1. Rb2SiH6 (Fm-3m): BLYP mean electron mass 0.47 m_e
2. ZnMgO₂ (Pna2₁): r2SCAN mean electron mass 0.32 m_e
3. HfGeO₄ (I-4m2): PBEsol mean electron mass 0.51 m_e
4. AuCsSiS₃ (C2/m): r²SCAN+rVV10 mean electron mass 0.48 m_e
5. NpSc₂Rb₃Te₆ (C2/m): r²SCAN+rVV10 mean electron mass 0.72 m_e
6. SnAg₂F₆ (P4₂/mnm): r2SCAN mean electron mass 0.51 m_e
7. sanguite (KCuCl3) (P21/c): r²SCAN+rVV10 mean electron mass 7.10 m_e
8. CaMg2Se3 (P-3m1): PBEsol mean electron mass 0.39 m_e
9. In₄CsBr₅ (I4/mmm): r²SCAN+rVV10 mean electron mass 0.51 m_e
10. Mo₃P₄O₁₆ (P2₁/c): r²SCAN+U mean electron mass 36.00 m_e
11. Mg₃LiKO₄ (Cm): PBEsol mean electron mass 0.38 m_e
12. Cd₃Mg₂S₄Te (R3m): HSE06 mean electron mass 0.20 m_e